{"compound": "MgNb₃Ru₄", "space_group": "I4/mmm", "system": "neutral vacancy on the Nb sublattice", "method": "r²SCAN with the RPA's correction", "energy of a vacancy of Nb with the RPA's correction [eV]": 2.29}